Simulation summary

| formula | space group | functional | result |
|---|---|---|---|
| YAlGeO5 | Pbam | DFT (PBEsol) | cell volume (Z = 4) 338.5 Å³; volume per atom 10.58 Å³ |
| TiTa2NbO8 | Cmmm | DFT (PBEsol) | unit-cell volume (24 atoms) 273.5 Å³; volume per atom 11.39 Å³ |